Calculated properties

FeBi2PbO6 in R3, R3 order with 42% unlike pairs; PET-OMat-S (machine-learned potential); energy relative to the R3 ordering with 100% unlike pairs: -1.169 meV per atom
SnZnGe2O6 in R3, R3 ordering, 42% unlike pairs; DFT (PBEsol); energy relative to the R3 ordering with 100% unlike pairs: -175.2 meV per atom